Computed values

With MACE-MPA-0 (machine-learned potential), we obtain for CoCu$_{4}$Ni$_{5}$ (space group P4/mmm) a unit cell volume (Z = 1) of 113.7 Å³.